DFT results

defect chalcopyrite Al2HgTe4 by GGA-PBE -> unit cell volume 472.5 Å³, number of atoms in the cell 14
orthorhombic S3SeTe2Zn6 [Pmm2] by GGA-PBEsol -> unit-cell volume 269.2 Å³, number of atoms in the cell 12, volume per atom 22.44 Å³